Crystal; Space group; Case; Method; Remark; Result
monoclinic Cu₂SiS₃; -; phosphorus at the silicon position; r2SCAN with HSE06 band edges; -; "N_unpaired (q = +1) 0.00; N_unpaired (q = 0) 1; N_unpaired (q = -1) 0.00"
intermetallic Y₁₂Ni₆Ga; No. 204; -; r2SCAN; -; "V_zz at the Y nucleus -3.48 ×10²¹ V/m²; EFG asymmetry parameter η at the Y site 0.47; V_zz at the Ni nucleus -6.04 ×10²¹ V/m²; EFG asymmetry parameter η at the Ni site 0.89; Ni NQCC (absolute value) 23.7 MHz; highest NQR transition frequency for Ni 13.3 MHz"
Zn₃MnFe₈O₁₆ (zinc manganese iron oxide); No. 115; -; r2SCAN+U; -; atomic volume 10.8 A^3/atom
In₂GaF₅ (indium gallium fluoride); No. 107; +1% uniaxial strain along [110]; r2SCAN+rVV10; without LO-TO splitting; highest-frequency Γ mode without LO–TO splitting 589 cm⁻¹